Simulation summary

Within r²SCAN with HSE06 band edges, an As atom occupying a Se lattice site (AsSe) in Nb2Pd3Se8 in Pbam (site 4g at 0.03 0.84 0, in the growth that favours it most) is found to have a formation energy ΔE_f with the Fermi level at the center of the bandgap of 1.12 eV.
Within r²SCAN+rVV10 with HSE06 band edges, a Co atom occupying a Zn lattice site (CoZn) in Zn3In2Se6 in R3 (in the growth that favours it most) is found to have a formation energy ΔE_f with the Fermi level at the center of the bandgap of 0.11 eV.
Within r²SCAN with HSE06 band edges, a Zn vacancy defect (VZn) in Zn2SiO4-II (in the growth that favours it most) (remark: further charges may be stable) is found to have a formation energy ΔE_f with the Fermi level at the center of the bandgap of 3.52 eV.
Within r²SCAN with HSE06 band edges, an O vacancy defect (VO) in HfSnO4 in Cmmm (site 4i at 0 0.31 0, in the growth that favours it most) is found to have a formation energy ΔE_f with the Fermi level at the center of the bandgap of 1.22 eV.
A F atom occupying an O lattice site (FO) in α-Bi2Mo3O12 (site 4e at 0.38 0.21 0.43, in the growth that favours it most) was studied in r²SCAN with HSE06 band edges (remark: further charges may be stable), where its formation energy ΔE_f with the Fermi level at the center of the bandgap equals -0.21 eV.
An Y vacancy defect (VY) in RbYS2 in R-3m (in the growth that favours it most) was studied in r²SCAN+rVV10 with HSE06 band edges (remark: further charges may be stable), where its formation energy ΔE_f with the Fermi level at the center of the bandgap equals 2.92 eV.
Yb on Ag's site in chalcopyrite AgInSe2 in I-42d (in the growth that favours it most) was studied in r²SCAN+rVV10 with HSE06 band edges (remark: further charges may be stable), where its formation energy ΔE_f with the Fermi level at the center of the bandgap equals 0.78 eV.
Within r²SCAN with HSE06 band edges, interstitial S in HgZnS2 in Cm (in the growth that favours it most) (remark: further charges may be stable) is found to have a formation energy ΔE_f with the Fermi level at the center of the bandgap of 1.81 eV.
Within r²SCAN with HSE06 band edges, Mg on Cu's site in CuHg2BS4 in I-4 (in the growth that favours it most) (remark: further charges may be stable) is found to have a formation energy ΔE_f with the Fermi level at the center of the bandgap of 0.37 eV.
Within r²SCAN+rVV10 with HSE06 band edges, Al on Zn's site in Cd4ZnTe5 in R3m (in the growth that favours it most) is found to have a formation energy ΔE_f with the Fermi level at the center of the bandgap of -0.02 eV.
A Pb atom occupying a Bi lattice site (PbBi) in Ag3BiO3 in I4_1 (site 8b at 0.1 0.27 0.38, in equilibrium with the phases into which the crystal would decompose) was studied in r²SCAN with HSE06 band edges (remark: further charges may be stable), where its formation energy ΔE_f with the Fermi level at the center of the bandgap equals 0.17 eV.
Within r²SCAN with HSE06 band edges, F on Se's site in CdZn7Se8 in F-43m (site 16e at 0.87 0.87 0.87, in the growth that favours it most) is found to have a formation energy ΔE_f with the Fermi level at the center of the bandgap of 0.82 eV.